Calculated properties

r²SCAN, averaged at 300 K run on AgAuBr2 (C2/m) finished: mean hole mass = 0.69 mₑ
r²SCAN+rVV10, averaged at 300 K run on ZnIn2Se4 (R3m) finished: mean hole mass = 0.75 mₑ
r²SCAN, averaged at 300 K run on CaBeAsI (P-3m1, trigonal) finished: mean hole mass = 0.69 mₑ
r²SCAN, averaged at 300 K run on AgSbSe2 (C2/c) finished: mean hole mass = 0.75 mₑ
r²SCAN+rVV10, averaged at 300 K run on Ga4P4Se3S13 (P1, triclinic) finished: mean hole mass = 1.44 mₑ
r²SCAN, averaged at 300 K run on diiron triselenide (Fe2Se3) (Imm2, orthorhombic) finished: mean hole mass = 1.03 mₑ
r²SCAN+D4, averaged at 300 K run on alpha-molybdenum(IV) telluride finished: mean hole mass = 1.33 mₑ
r²SCAN+rVV10, averaged at 300 K run on CsSb2Br7 (I4/mmm, tetragonal) finished: mean hole mass = 0.10 mₑ
r²SCAN+rVV10, averaged at 300 K run on CsCu3S2 (P-3m1, trigonal) finished: mean hole mass = 0.92 mₑ
r²SCAN, averaged at 300 K run on Li6CaPb2O6 (R-3, rhombohedral) finished: mean hole mass = 5.17 mₑ
r²SCAN, averaged at 300 K run on Ca2In3I7 (Immm) finished: mean hole mass = 0.60 mₑ
a calculation of effective masses (r²SCAN on HSE06's structure, without spin-orbit coupling) run on chalcopyrite zinc silicon diphosphide finished: mean hole mass = 0.47 mₑ, density-of-states mass of the electrons = 0.47 mₑ, electron mass in the lightest direction = 0.28 mₑ, electron mass in the heaviest direction = 0.98 mₑ, electrons' distance to the next band at their edge = 0.59 eV, density-of-states mass of the holes = 0.49 mₑ [expt.: hole mass = 0.4 m_e, electron mass = 0.11 m_e (300 K, Hall effect)]
r²SCAN, averaged at 300 K run on SmMnSbO (P4/nmm, tetragonal) finished: mean hole mass = 0.51 mₑ
r²SCAN+rVV10, averaged at 300 K run on beta-bismuth(I) iodide (C2/m, monoclinic) finished: mean hole mass = 0.50 mₑ
r²SCAN, averaged at 300 K run on CaMnZnP2 (P3m1, trigonal) finished: mean hole mass = 0.47 mₑ
a calculation of effective masses (r²SCAN on HSE06's structure, without spin-orbit coupling) run on MgInPS (Pmn2_1, orthorhombic) finished: mean hole mass = 0.34 mₑ, density-of-states mass of the electrons = 0.18 mₑ, electron mass in the lightest direction = 0.16 mₑ, electron mass in the heaviest direction = 0.23 mₑ, electrons' distance to the next band at their edge = 0.63 eV, density-of-states mass of the holes = 0.82 mₑ